DFT results

Pb4PSbBr2 (P2/m, monoclinic) by vdW-DF2 → cell volume (Z = 1) 283.5 Å³, volume per atom 35.44 Å³
CaInVF6 (P312) by PET-OMat-S (machine-learned potential) → cell volume 167.3 Å³, number of formula units Z 1
Zn3Ga5 intermetallic (R-3m, rhombohedral) by DFT-PBEsol → cell volume (hexagonal axes, 24 atoms) 395.7 Å³
Si2Te3S (C2, monoclinic) by DFT-r2SCAN → cell volume (12 atoms) 379.9 Å³, volume per atom 31.66 Å³
thallium mercury selenide TlHg3Se2 (C2/m, monoclinic) by r²SCAN+rVV10 → cell volume (24 atoms) 660.5 Å³
MgSn2O5 (Cmcm) by DFT-HSE06 → cell volume 413.4 Å³, number of atoms in the cell 32
palladium gold indium antimonide Pd3Au3InSb (Pm, monoclinic) by MS1 → cell volume (Z = 1) 136.0 Å³
Cu3Pt intermetallic (Fm-3m, cubic) by DFT-r2SCAN → cell volume (Z = 4) 201.6 Å³